Formula  Symmetry  Method  Result
Al9 Co2 La1  I4_1/amd, #141  r2SCAN meta-GGA  real part of the relative permittivity at 633 nm -0.91; imaginary dielectric function ε_2(633 nm) 29
Pd6 Pt2 Zr1  C2/m, #12  r2SCAN meta-GGA  real part of the relative permittivity at 633 nm -9.6; imaginary dielectric function ε_2(633 nm) 23
Au1 S2 Tl1  P4/mbm, #127  r2SCAN+rVV10  real part of the relative permittivity at 633 nm 16; imaginary dielectric function ε_2(633 nm) 7.1
P1 S2 Te1 Y4  P2/m, #10  r2SCAN meta-GGA  real part of the relative permittivity at 633 nm -1.3; imaginary dielectric function ε_2(633 nm) 5.5
BaMgGa4  P6/mmm  r2SCAN meta-GGA  real part of the relative permittivity at 633 nm -9.4; imaginary dielectric function ε_2(633 nm) 21
Pd3 Sr2 Zn6  P-62m, #189  r2SCAN meta-GGA  real part of the relative permittivity at 633 nm -13; imaginary dielectric function ε_2(633 nm) 15
Al1 Co1 Ga4  I4/mcm, #140  r2SCAN meta-GGA  real part of the relative permittivity at 633 nm 12; imaginary dielectric function ε_2(633 nm) 44
Ca4Cu3In  Pmm2  r2SCAN meta-GGA  real part of the relative permittivity at 633 nm -10; imaginary dielectric function ε_2(633 nm) 8.9
Ag1 Ga2 Sn2  P4/mbm, #127  r2SCAN meta-GGA  real part of the relative permittivity at 633 nm -32; imaginary dielectric function ε_2(633 nm) 28
C4 Hf5 N1  Immm, #71  r2SCAN meta-GGA  real part of the relative permittivity at 633 nm 6.6; imaginary dielectric function ε_2(633 nm) 10
SnTe2  P21/m  r2SCAN+rVV10  real part of the relative permittivity at 633 nm -4.2; imaginary dielectric function ε_2(633 nm) 17
Cu1 Mn2 Sb3  P-4m2, #115  r2SCAN meta-GGA  real part of the relative permittivity at 633 nm -7.1; imaginary dielectric function ε_2(633 nm) 22
B1 Ir4 Mg8  Fd-3m, #227  r2SCAN meta-GGA  real part of the relative permittivity at 633 nm -1.8; imaginary dielectric function ε_2(633 nm) 25
Al1 Ge1 N2 Sc4  P-6m2, #187  r2SCAN meta-GGA  real part of the relative permittivity at 633 nm 0.05; imaginary dielectric function ε_2(633 nm) 11
Ga1 Hf1 Pd1 Ru1  I-4m2, #119  r2SCAN meta-GGA  real part of the relative permittivity at 633 nm 5.5; imaginary dielectric function ε_2(633 nm) 19
Cu1 Pd6 Pt1  P4/mmm, #123  r2SCAN meta-GGA  real part of the relative permittivity at 633 nm -17; imaginary dielectric function ε_2(633 nm) 19
Ca2YNi6Zn9  P6/mmm  r2SCAN meta-GGA  real part of the relative permittivity at 633 nm -5.5; imaginary dielectric function ε_2(633 nm) 16
YAuZn  P-62m  r2SCAN meta-GGA  real part of the relative permittivity at 633 nm 1.6; imaginary dielectric function ε_2(633 nm) 18
Rh3Te2  Cmcm  r2SCAN meta-GGA  imaginary dielectric function ε_2(633 nm) 20
Ba3YB24  P4/mmm  r2SCAN meta-GGA  real part of the relative permittivity at 633 nm 7.8; imaginary dielectric function ε_2(633 nm) 1.2
K2 O1 Sb2 Sc2  I4/mmm, #139  r2SCAN+rVV10  real part of the relative permittivity at 633 nm 8.6; imaginary dielectric function ε_2(633 nm) 5.3
Ga1 Sc2 Si2  P4/mbm, #127  r2SCAN meta-GGA  real part of the relative permittivity at 633 nm 8.2; imaginary dielectric function ε_2(633 nm) 24
Rh1 S6 Ta2  C2/m, #12  r2SCAN+rVV10  real part of the relative permittivity at 633 nm 10; imaginary dielectric function ε_2(633 nm) 5.6
La2Th  I4/mmm  r2SCAN meta-GGA  real part of the relative permittivity at 633 nm -20; imaginary dielectric function ε_2(633 nm) 27
Co7Zn  Fm-3m  r2SCAN meta-GGA  real part of the relative permittivity at 633 nm -11; imaginary dielectric function ε_2(633 nm) 17
Cu1 Ni3  P-6m2, #187  r2SCAN meta-GGA  real part of the relative permittivity at 633 nm -17; imaginary dielectric function ε_2(633 nm) 25
Al5 Mg1 Rh1  P4/mmm, #123  r2SCAN meta-GGA  real part of the relative permittivity at 633 nm -14; imaginary dielectric function ε_2(633 nm) 38
Al4 Ba2 In3 Sn1  P-4m2, #115  r2SCAN meta-GGA  real part of the relative permittivity at 633 nm 0.37; imaginary dielectric function ε_2(633 nm) 30
Ni1 O6 Ru1 Sr2  I4/m, #87  r2SCAN+U  real part of the relative permittivity at 633 nm 11; imaginary dielectric function ε_2(633 nm) 3.8
Ag5 Sn1 Zn2  Immm, #71  r2SCAN meta-GGA  real part of the relative permittivity at 633 nm -23; imaginary dielectric function ε_2(633 nm) 17
Bi1 Mg14 Zn1  P-6m2, #187  r2SCAN meta-GGA  real part of the relative permittivity at 633 nm -32; imaginary dielectric function ε_2(633 nm) 17
Ga1 Ni3 Sn4 Y2  P-4m2, #115  r2SCAN meta-GGA  real part of the relative permittivity at 633 nm 0.81; imaginary dielectric function ε_2(633 nm) 20